Simulation summary

Compound & Space group & Method & Remark & Result \\
\hline
InAl2Sb3 & P3m1 & DFT-PBEsol & - & unit cell volume (Z = 1) 186.1 Å³ \\
KCrS2O8 & P-3 & PBEsol+U & - & volume of the conventional unit cell 151.7 Å³; number of formula units Z 1 \\
Y3Ni7Rh2 & R-3m, rhombohedral & DFT-r2SCAN & - & cell volume (hexagonal axes) 533.2 Å³; number of formula units Z 3; volume per atom 14.81 Å³ \\
MgRh4Al3 & I4/mmm, tetragonal & PET-MAD-S 1.6 (machine-learned potential) & - & cell volume V (Z = 4) 432.1 Å³; volume per atom 13.50 Å³ \\
Li5HF4 & R-3m, rhombohedral & DFT-HSE06 & - & cell volume V (hexagonal axes, Z = 3) 241.9 Å³; volume per atom 8.065 Å³ \\
SrMgAg2Zn2 & P-3m1, trigonal & DFT-PBEsol & - & unit cell volume (6 atoms) 126.5 Å³ \\
MoAgPt & Cmmm & EAM (force field) & doubtful: it relaxed to a cell whose proportions differ from the given one's by over 8% & cell volume (Z = 4) 192.2 Å³ \\
Co2ZrSi6 & I4/mmm, tetragonal & DFT-PBE & - & cell volume V (Z = 2) 267.6 Å³ \\
ordered TiRhAs0.25P0.75 & P-43m, cubic & SOGGA & - & volume of the conventional unit cell 185.9 Å³; number of atoms in the cell 12; volume per atom 15.49 Å³ \\
ScZr4B4C3 & P3m1 & DFT-r2SCAN & - & conventional cell volume (Z = 1) 140.2 Å³; volume per atom 11.68 Å³ \\
ordered Mg0.5Zn0.5Se & Pmn2_1, orthorhombic & WC & - & volume of the unit cell 198.5 Å³; number of atoms in the cell 8 \\
Na2YTe2F & Cmmm, orthorhombic & SevenNet-0 (machine-learned potential) & - & volume of the conventional unit cell 351.9 Å³; number of formula units Z 2 \\
Cu2CdSiSTe3 & Cm, monoclinic & DFT-PBEsol & - & unit cell volume 397.7 Å³; number of formula units Z 2 \\
ilmenite-type manganese metastannate & - & rigid-ion Morse (force field) & not the ground state & unit cell volume (hexagonal axes, 30 atoms) 364.8 Å³ \\
ZnGeI4 & Cmcm, orthorhombic & DFT-r2SCAN & - & conventional cell volume (24 atoms) 883.9 Å³ \\
NiCu2Zn & P4/mmm, tetragonal & RPBE & - & unit cell volume 49.73 Å³; number of atoms in the cell 4 \\
alumina (Al2O3) & Pm, monoclinic & DFT-r2SCAN & - & volume of the unit cell (15 atoms) 166.3 Å³ \\
CuGa2PSe2 & I-4m2, tetragonal & DFT-HSE06 & - & volume of the conventional unit cell (Z = 2) 258.6 Å³ \\
Ni4Mg3Si3 & Pm & DFT (LDA) & - & volume of the conventional unit cell 137.0 Å³; number of atoms in the cell 10 \\
LuTiB4 & Immm & MACE-MPA-0 (machine-learned potential) & - & unit cell volume 118.7 Å³; number of formula units Z 2; volume per atom 9.889 Å³ \\
WRu3Co2 & P-6m2, hexagonal & AM05 & - & unit-cell volume (6 atoms) 76.29 Å³ \\
titanium nitride (TiN) & - & RPBE & - & volume of the conventional unit cell 78.47 Å³; number of atoms in the cell 8; volume per atom 9.809 Å³ \\
Y3SbBi2 & P-3m1 & MACE-MPA-0 (machine-learned potential) & - & volume of the unit cell (6 atoms) 187.9 Å³; volume per atom 31.32 Å³ \\
Mo2GaC MAX phase & P6_3/mmc, hexagonal & DFT-r2SCAN & - & unit-cell volume 105.9 Å³; number of formula units Z 2; volume per atom 13.24 Å³ \\